Meep, on r2SCAN with the gap of HSE06 run on monoclinic ZrPb6O8 [P21/c], gap: HSE06, wavelength: 248, period: 100, width: 30, height: 150 finished: wire-grid polarizer transmittance at 248 nm = 41 %